When LaSc5O9 (Cm) is calculated with r2SCAN+SOC (remark: doubtful: it includes the strain energy of another functional's geometry), the mixing energy relative to Sc₂O₃ and La₂O₃ in the C2/m structure is 53.71 meV per atom.